CrZr2S4 (space group C2/m) | r²SCAN | elastic constant (C44): 39.2 GPa | elastic constant (C55): 40.0 GPa | elastic constant (C66): 51.0 GPa | elastic constant (C15): -5.6 GPa | elastic constant (C25): -6.3 GPa | elastic constant (C35): -5.4 GPa
Ca<sub>6</sub>Al<sub>3</sub>Si<sub>8</sub>N<sub>18</sub> (space group P1, triclinic) | r²SCAN | elastic constant (C11): 276 GPa | elastic constant (C12): 131 GPa | elastic constant (C13): 96.2 GPa | elastic constant (C22): 269 GPa | elastic constant (C23): 88.7 GPa | elastic constant (C33): 301 GPa
Cu2CdSnTe3S (space group Cm) | r2SCAN+rVV10 | elastic constant (C44): 29.3 GPa | elastic constant (C55): 28.0 GPa | elastic constant (C66): 13.0 GPa | elastic constant (C15): -1.1 GPa | elastic constant (C25): 0.6 GPa | elastic constant (C35): -0.5 GPa
LaBiO<sub>2</sub>S (space group P2<sub>1</sub>/m, monoclinic) | r²SCAN | elastic constant (C11): 101 GPa | elastic constant (C12): 50.9 GPa | elastic constant (C13): 47.8 GPa | elastic constant (C22): 136 GPa | elastic constant (C23): 53.6 GPa | elastic constant (C33): 135 GPa
Mg<sub>30</sub>FeAlO<sub>32</sub> (space group P4/mmm, tetragonal) | r2SCAN+U | elastic constant (C11): 307 GPa | elastic constant (C12): 98.4 GPa | elastic constant (C13): 97.3 GPa | elastic constant (C33): 307 GPa | elastic constant (C44): 142 GPa | elastic constant (C66): 153 GPa
CaYAgSe<sub>3</sub> (space group P2<sub>1</sub>/m, monoclinic) | r2SCAN+rVV10 | elastic constant (C46): 3.3 GPa
Ba<sub>3</sub>In<sub>2</sub>Al<sub>3</sub> (space group P6<sub>3</sub>/mmc, hexagonal) | r²SCAN | elastic constant (C11): 67.6 GPa | elastic constant (C12): 8.6 GPa | elastic constant (C13): 26.6 GPa | elastic constant (C33): 56.2 GPa | elastic constant (C44): 19.7 GPa
Li<sub>2</sub>WO<sub>4</sub>(IV) | r²SCAN | elastic constant (C44): 38.7 GPa | elastic constant (C55): 22.1 GPa | elastic constant (C66): 9.9 GPa | elastic constant (C15): 7.5 GPa | elastic constant (C25): 1.5 GPa | elastic constant (C35): -2.0 GPa
CuCoPtS4 (space group Imma) | r²SCAN | elastic constant (C44): 64.1 GPa | elastic constant (C55): 62.3 GPa | elastic constant (C66): 52.0 GPa
HgAs2O6 (space group P-31m) | r²SCAN | elastic constant (C11): 320 GPa | elastic constant (C12): 151 GPa | elastic constant (C13): 79.1 GPa | elastic constant (C33): 165 GPa | elastic constant (C44): 17.4 GPa | elastic constant (C15): -0.4 GPa
K<sub>2</sub>MnP<sub>2</sub>S<sub>6</sub> (space group P2<sub>1</sub>/c, monoclinic) | r2SCAN+rVV10 | elastic constant (C44): 9.6 GPa | elastic constant (C55): 11.7 GPa | elastic constant (C66): 10.7 GPa | elastic constant (C15): -8.0 GPa | elastic constant (C25): -3.2 GPa | elastic constant (C35): 1.6 GPa
Ti<sub>6</sub>NbZn (space group P4/mmm, tetragonal) | r²SCAN | elastic constant (C11): 122 GPa | elastic constant (C12): 90.7 GPa | elastic constant (C13): 89.9 GPa | elastic constant (C33): 138 GPa | elastic constant (C44): 57.9 GPa | elastic constant (C66): 36.4 GPa